film of Ni3B(001) on SrMoO4(101) by r²SCAN+rVV10 → shortest film–substrate distance 1.38 angstrom, interface dipole potential 2.20 eV